Crystal & Symmetry & System & Functional & Remark & Result \\
\hline
C20H6F8N6O6 & P-1, No. 2 & - & r2SCAN+rVV10 & - & ΔHf -0.50 eV/atom \\
Y4CuAl3 & P4/mmm & - & DFT (r2SCAN) & - & interband part of Im ε(ω) at a photon energy of 3 eV 14; interband part of Im ε(ω) at a photon energy of 5 eV 5.9 \\
double perovskite Cs2NaFeCl6 & Fm-3m, No. 225 & - & DFT (PBEsol) & the highest polar mode's & zone-center TO phonon frequency 242 cm⁻¹ \\
Ca2Mg2Cu & Cmc21, No. 36 & - & DFT (r2SCAN) & - & real dielectric function ε1(633 nm) -14; imaginary dielectric function ε2(633 nm) 9.5 \\
C13H13N3O3 & P21, No. 4 & - & r2SCAN+rVV10 & - & per-atom electron population of the occupied C(2p) states 2.7; VBM-referenced center of mass of the occupied C 2p partial DOS -4.81 eV; per-atom electron population of the occupied H(1s) states 0.6; VBM-referenced center of mass of the occupied H 1s partial DOS -6.15 eV; per-atom electron population of the occupied O(2p) states 4.7; VBM-referenced center of mass of the occupied O 2p partial DOS -3.47 eV \\
WInO4 & P-3m1, No. 164 & ε_biax = -3% in the (10-10) plane, all other strains zero & DFT (r2SCAN) & - & calculated minimum vertical band gap 3.446 eV \\
Ba6Bi3As & P21/c, No. 14 & - & r2SCAN+rVV10 shifted to the HSE06 gap & - & refractive index n along [010] at λ = 589 nm 3.68; refractive index at 589 nm nearly parallel to a* 3.67; refractive index at 5° from [001] at a wavelength of 589 nm 3.90 \\
RbKCoCl4 & P21/m & - & r2SCAN+U+rVV10 & - & mean atomic spin moment of cobalt including its induced spin density 3 Bohr magnetons \\
V3Ta2TiC6 & P4mm, No. 99 & - & HSE12 & - & calculated band gap Eg 0.00 eV \\
RaFe2CmO5 & P4/mmm, No. 123 & - & r2SCAN+U & - & D(EF) with spin-orbit interaction 0.06 per eV per atom \\
La2O2Se & P-3m1, No. 164 & O_i defect, in the growth regime where the defect forms most readily & r2SCAN with HSE06 band edges & further charges may be stable & formation energy at the VBM for charge state 0 1.71 eV; formation energy at the VBM for charge state -2 3.17 eV \\
Ba4TiRu3O12 & R-3m, No. 166 & - & DFT (r2SCAN) & - & mean atomic volume 13.5 Å³/atom \\